Computed values

r²SCAN run on CuZn2GaS4 [I-42m] (remark: signs depend on the cell's orientation) finished: Pockels tensor component r63 = 1.56 pm/V, Pockels tensor component r41 = 1.45 pm/V
r²SCAN run on GaPO3Se [#1] (remark: signs depend on the cell's orientation) finished: Pockels tensor component r53 = -1.54 pm/V, Pockels tensor component r31 = -1.47 pm/V, Pockels tensor component r62 = 1.46 pm/V, Pockels tensor component r21 = 1.26 pm/V, Pockels tensor component r13 = 1.17 pm/V, Pockels tensor component r63 = -1.12 pm/V